First-principles data

amorphous Al–O (40 at.% Al and 60 at.% O), Re atom occupying an Al site, site-to-site average by DFT-HSE06 (remark: this method missed its lab check; a learned potential made the glass) => vertical level above valence band (charge +1 to 0) 4.84 eV, vertical level below conduction band (charge +1 to 0) 0.63 eV, vertical level above valence band (charge 0 to +1) 2.21 eV, vertical level below conduction band (charge 0 to +1) 3.26 eV, vertical level above valence band (charge -1 to 0) 2.80 eV, vertical level below conduction band (charge -1 to 0) 2.66 eV